First-principles data

Compound, Space group, Case, Functional, Mean outward NN displacement Δr around the defect [Å], Maximum host-atom displacement Δr_max [Å]
Sn3GeSi2, Cm, "neutral Sn-on-Ge antisite, 36-atom cell", r²SCAN, 0.137, 0.138
Pb₂SeTe, "C2/m, #12", "neutral missing Se atom (site 2 of 2), 36-atom simulation cell", r²SCAN, -0.035, 0.067